Y2Sc2InGa2N7 in Imm2
functional: DFT-r2SCAN
unit cell volume (Z = 2): 336.1 Å³
volume per atom: 12.00 Å³